{"formula": "AlGe", "sg": "P-1", "case": "B in an interstitial position", "xc": "r²SCAN", "remark": "with the framework broken", "interstitial boron binding energy [eV]": -2.58}